First-principles data

| compound | symmetry | theory | result |
|---|---|---|---|
| orthorhombic Ru$_{2}$PtAl$_{3}$ | Cmmm, #65 | r²SCAN | formation energy relative to the convex hull 0.0 meV per atom; atomization energy per atom 5.79 eV per atom; DOS at E$_{F}$ 0.20 per eV per atom; band value of the electronic specific heat coefficient 2.82 mJ/(mol K²); crystallographic density D$_{x}$ 9.82 g/cm^3; ΔE$_{f}$ with SOC -0.936 eV per atom |
| trigonal BaCaPt$_{2}$As$_{2}$ | P$\bar{3}$m1, #164 | r²SCAN | formation energy relative to the convex hull 27 meV per atom; atomization energy per atom 4.66 eV per atom; DOS at E$_{F}$ 0.62 per eV per atom; band value of the electronic specific heat coefficient 8.76 mJ/(mol K²); crystallographic density D$_{x}$ 8.39 g/cm^3; ΔE$_{f}$ with SOC -1.102 eV per atom |
| cubic HfRhZnAl | F$\bar{4}$3m, #216 | r²SCAN | formation energy relative to the convex hull 79 meV per atom; atomization energy per atom 4.88 eV per atom; DOS at E$_{F}$ 0.33 per eV per atom; band value of the electronic specific heat coefficient 3.08 mJ/(mol K²); crystallographic density D$_{x}$ 9.97 g/cm^3; ΔE$_{f}$ with SOC -0.663 eV per atom |
| orthorhombic ScZr$_{2}$Ti | Pmmn, #59 | r²SCAN | formation energy relative to the convex hull 100 meV per atom; atomization energy per atom 4.93 eV per atom; DOS at E$_{F}$ 1.09 per eV per atom; band value of the electronic specific heat coefficient 10.28 mJ/(mol K²); crystallographic density D$_{x}$ 5.17 g/cm^3 |
| tetragonal SrCa$_{2}$B$_{18}$ | P4/mmm, #123 | r²SCAN | formation energy relative to the convex hull 0.0 meV per atom; atomization energy per atom 6.08 eV per atom; DOS at E$_{F}$ 0.013 per eV per atom; band value of the electronic specific heat coefficient 0.6 mJ/(mol K²); crystallographic density D$_{x}$ 2.80 g/cm^3 |
| orthorhombic PtRhTe$_{2}$ | Amm2, #38 | r²SCAN | formation energy relative to the convex hull 151 meV per atom; atomization energy per atom 4.16 eV per atom; DOS at E$_{F}$ 0.49 per eV per atom; band value of the electronic specific heat coefficient 4.64 mJ/(mol K²); crystallographic density D$_{x}$ 10.03 g/cm^3; ΔE$_{f}$ with SOC -0.213 eV per atom |
| tetragonal Sr$_{2}$Mg$_{4}$Au$_{3}$In | P$\bar{4}$m2, #115 | r²SCAN | formation energy relative to the convex hull 82 meV per atom; atomization energy per atom 2.84 eV per atom; DOS at E$_{F}$ 0.52 per eV per atom; band value of the electronic specific heat coefficient 12.2 mJ/(mol K²); crystallographic density D$_{x}$ 6.61 g/cm^3; ΔE$_{f}$ with SOC -0.544 eV per atom |
| monoclinic AgMn$_{3}$I$_{8}$ | C2/m, #12 | r2SCAN+U+rVV10 | formation energy relative to the convex hull 19 meV per atom; DOS at E$_{F}$ 0.36 per eV per atom; band value of the electronic specific heat coefficient 10.3 mJ/(mol K²); crystallographic density D$_{x}$ 5.31 g/cm^3; ΔE$_{f}$ with SOC -0.651 eV per atom |
| tetragonal CaLa$_{2}$Zn | P4/mmm, #123 | r²SCAN | formation energy relative to the convex hull 43 meV per atom; atomization energy per atom 2.99 eV per atom; DOS at E$_{F}$ 1.03 per eV per atom; band value of the electronic specific heat coefficient 9.72 mJ/(mol K²); crystallographic density D$_{x}$ 4.68 g/cm^3 |
| monoclinic Zr$_{2}$GaSb | P2$_{1}$/m, #11 | r²SCAN | formation energy relative to the convex hull 103 meV per atom; atomization energy per atom 4.90 eV per atom; DOS at E$_{F}$ 0.34 per eV per atom; band value of the electronic specific heat coefficient 3.24 mJ/(mol K²); crystallographic density D$_{x}$ 7.42 g/cm^3; ΔE$_{f}$ with SOC -0.713 eV per atom |
| orthorhombic NiPtGe$_{2}$ | Pmn2$_{1}$, #31 | r²SCAN | formation energy relative to the convex hull 24 meV per atom; atomization energy per atom 4.88 eV per atom; DOS at E$_{F}$ 0.30 per eV per atom; band value of the electronic specific heat coefficient 2.80 mJ/(mol K²); crystallographic density D$_{x}$ 11.06 g/cm^3; ΔE$_{f}$ with SOC -0.341 eV per atom |
| LaAg3Al2 | P6/mmm | r²SCAN | formation energy relative to the convex hull 85 meV per atom; atomization energy per atom 3.56 eV per atom; DOS at E$_{F}$ 0.51 per eV per atom; band value of the electronic specific heat coefficient 7.14 mJ/(mol K²); crystallographic density D$_{x}$ 7.07 g/cm^3 |
| La4Cu3In | Pmm2 | r²SCAN | formation energy relative to the convex hull 62 meV per atom; atomization energy per atom 3.96 eV per atom; DOS at E$_{F}$ 0.81 per eV per atom; band value of the electronic specific heat coefficient 15.20 mJ/(mol K²); crystallographic density D$_{x}$ 6.69 g/cm^3 |
| Hf4Co3Ru | I4/mmm | r²SCAN | formation energy relative to the convex hull 21 meV per atom; atomization energy per atom 6.24 eV per atom; DOS at E$_{F}$ 0.43 per eV per atom; band value of the electronic specific heat coefficient 8.16 mJ/(mol K²); crystallographic density D$_{x}$ 12.71 g/cm^3; ΔE$_{f}$ with SOC -0.515 eV per atom |
| hexagonal MoSn$_{2}$ | P6$_{2}$22, #180 | r²SCAN | formation energy relative to the convex hull 61 meV per atom; atomization energy per atom 3.99 eV per atom; DOS at E$_{F}$ 0.40 per eV per atom; band value of the electronic specific heat coefficient 2.82 mJ/(mol K²); crystallographic density D$_{x}$ 8.86 g/cm^3; ΔE$_{f}$ with SOC 0.064 eV per atom |
| monoclinic Mg$_{3}$Si$_{2}$ | C2/c, #15 | r²SCAN | formation energy relative to the convex hull 146 meV per atom; atomization energy per atom 2.93 eV per atom; DOS at E$_{F}$ 0.22 per eV per atom; band value of the electronic specific heat coefficient 2.60 mJ/(mol K²); crystallographic density D$_{x}$ 2.25 g/cm^3 |